Computed values

At the r2SCAN level, the (010) surface of HgZnS2 (space group Pmc21) (ending in HgS over Zn, from the bulk band edges) shows a surface electron affinity of 4.95 eV.